According to strained cells' stresses (r2SCAN+D4), CdAs$_2$Cl$_2$ [R$\bar{3}$m] (temperature: 900, bands: hse06, carriers: electrons, doping: 19) has a longitudinal modulus, as AMSET was given it of 40 GPa.

At the strained cells' stresses (r2SCAN) level, K$_2$ZnTe$_2$ [Ibam] shows a longitudinal modulus, as AMSET was given it of 31 GPa.

According to strained cells' stresses (r2SCAN), Mg$_2$InSbN$_4$ [Pmn2$_1$] has a longitudinal modulus, as AMSET was given it of 217 GPa.

According to strained cells' stresses (r2SCAN), InAl$_2$P$_3$ [Cc] has a longitudinal modulus, as AMSET was given it of 143 GPa.

At the strained cells' stresses (r2SCAN) level, PbCuScS$_3$ [Cmcm] (temperature: 900, bands: hse06, carriers: electrons, doping: 19) shows a longitudinal modulus, as AMSET was given it of 97 GPa.